Calculated properties

Compound; Space group; Theory; Result
K3Li2NbF9 (potassium lithium niobium fluoride); P-3m1, trigonal; HSE; computed least direct gap 2.34 eV
Hg3S2I2; Imma; r²SCAN+rVV10 shifted to the HSE06 gap; "computed onset above band gap 0.26 eV; onset of direct absorption at 10 per μm 3.44 eV; direct absorption at 589 nm 0.00 per μm; efficiency of an ideal solar cell 0.5 μm thick by direct absorption 8.3 %"
CuFeAlO4 (copper iron aluminum oxide); P4_122, tetragonal; r²SCAN+U; "elastic constant (C11) 331 GPa; elastic constant (C12) 132 GPa; elastic constant (C13) 147 GPa; elastic constant (C33) 192 GPa; elastic constant (C44) 87.0 GPa; elastic constant (C66) 77.3 GPa"
Zr5N4 (zirconium nitride); P-3m1, trigonal; Meep, on r²SCAN+D4; "wire-grid extinction ratio at 193 nm 30.3 dB; wire-grid transmittance at 193 nm 27 %"